{"formula": "Mn2Te3O8", "sg": "No. 15", "xc": "r²SCAN+U", "unit cell volume (Z = 4) [Å³]": 825.8}
{"formula": "wurtzite indium arsenide", "sg": "No. 186", "xc": "GFN1-xTB (tight binding)", "unit cell volume (Z = 2) [Å³]": 112.4}
{"formula": "MoOs2Al", "sg": "Fm-3m", "xc": "GGA-PBEsol", "unit cell volume [Å³]": 227.8, "number of atoms in the cell": 16, "volume per atom [Å³]": 14.24}
{"formula": "IrPd3 intermetallic", "sg": "No. 187", "xc": "SevenNet-l3i5 (machine-learned potential)", "unit cell volume [Å³]": 121.7, "number of formula units Z": 2}
{"formula": "L10 PdPt", "sg": "No. 123", "xc": "GGA-PBEsol", "unit cell volume [Å³]": 29.44, "number of formula units Z": 1}
{"formula": "PbHgSeTe", "sg": "No. 160", "xc": "GGA-PBEsol", "unit cell volume (hexagonal axes) [Å³]": 331.5, "number of formula units Z": 3, "volume per atom [Å³]": 27.63}
{"formula": "GaN", "sg": "P-6m2", "xc": "GGA-PBEsol", "unit cell volume [Å³]": 20.23, "number of formula units Z": 1}
{"formula": "Co3Ga4", "sg": "R-3m", "xc": "r²SCAN", "unit cell volume (hexagonal axes, 21 atoms) [Å³]": 269.8}
{"formula": "VPd2 intermetallic", "sg": "No. 71", "xc": "PET-OMAD-S (machine-learned potential)", "unit cell volume [Å³]": 83.06, "number of atoms in the cell": 6}
{"formula": "LiRuSn4 intermetallic", "sg": "No. 140", "xc": "GGA-PBE", "unit cell volume (Z = 4) [Å³]": 508.8}
{"formula": "In3AsSe6", "sg": "P-1", "xc": "r²SCAN+rVV10", "unit cell volume [Å³]": 545.6, "number of atoms in the cell": 20}
{"formula": "TiAgCoCu intermetallic", "sg": "No. 47", "xc": "GGA-PBEsol", "unit cell volume [Å³]": 53.01, "number of formula units Z": 1}